Calculated properties

* Cs4IrO4 (cesium iridium oxide) (space group C2/m, No. 12): r²SCAN Neel temperature 11 K, mean field temperature 17 K, Curie Weiss temperature -21 K, magnon bandwidth 3.7 meV, fastest magnon speed 2.4 km/s, slowest magnon speed 0.90 km/s
* TlMn(SO4)2 (space group P-1, No. 2): r²SCAN+U Neel temperature 8.2 K, mean field temperature 18 K, Curie Weiss temperature 2.2 K, magnon bandwidth 3.7 meV, fastest magnon speed 0.98 km/s, slowest magnon speed 0.07 km/s
* C10H14Cl2MnN2O2 (space group P-1, No. 2): r²SCAN+rVV10 Neel temperature 3.6 K, mean field temperature 7.0 K, Curie Weiss temperature -7.6 K, magnon bandwidth 0.75 meV, fastest magnon speed 0.57 km/s, slowest magnon speed 0.08 km/s
* K3MnBr5 (potassium manganese bromide) (space group I4/mcm, No. 140): r²SCAN+U+rVV10 Neel temperature 2.7 K, mean field temperature 3.7 K, Curie Weiss temperature -3.7 K, magnon bandwidth 0.38 meV, fastest magnon speed 0.25 km/s, slowest magnon speed 0.21 km/s
* TlCrSnS4 (thallium chromium tin sulfide) (space group Pm, No. 6): r²SCAN+rVV10 Neel temperature 75 K, mean field temperature 179 K, Curie Weiss temperature 26 K, magnon bandwidth 52 meV, fastest magnon speed 12 km/s
* intermetallic VNi2Pd (space group I4/mmm, No. 139): r²SCAN Neel temperature 117 K, mean field temperature 160 K, magnon bandwidth 240 meV, fastest magnon speed 68 km/s
* Cu2OF2 (space group Fddd, No. 70): r²SCAN+U Neel temperature 46 K, mean field temperature 79 K, Curie Weiss temperature -24 K, magnon bandwidth 52 meV, fastest magnon speed 20 km/s